First-principles data

NiSi2 [#225] was studied in LDA (remark: without LO-TO splitting), where its highest zone-center phonon equals 335 cm⁻¹.